Computed values

Fr3SeF7 (space group P4/mbm); DFT-r2SCAN; conventional cell volume (22 atoms) 486.2 Å³
Pt2P (space group Fm-3m, cubic); DFT-PBE; conventional cell volume (12 atoms) 191.5 Å³; volume per atom 15.96 Å³
ScAlN2 (space group P4/mmm, tetragonal); PET-OMAD-S (machine-learned potential); conventional cell volume 39.65 Å³; number of formula units Z 1
TiNb3O6 (space group R-3); r2SCAN+U+rVV10; conventional cell volume (hexagonal axes) 780.0 Å³; number of atoms in the cell 60
ScCoAl5 (space group P4/mmm, tetragonal); DFT-PBEsol; conventional cell volume 110.7 Å³; number of formula units Z 1; volume per atom 15.81 Å³
K3SmGa3B12S12I (space group P6322, hexagonal); vdW-DF2; conventional cell volume 1415 Å³; number of formula units Z 2; volume per atom 22.11 Å³
Sr7CaRu4Ga4 (space group R3m); PET-OMAD-S (machine-learned potential); conventional cell volume (hexagonal axes) 1486 Å³; number of formula units Z 3
Mn2Fe2PtNi3 (space group I4mm); PET-OMat-S (machine-learned potential); conventional cell volume 198.8 Å³; number of atoms in the cell 16; volume per atom 12.43 Å³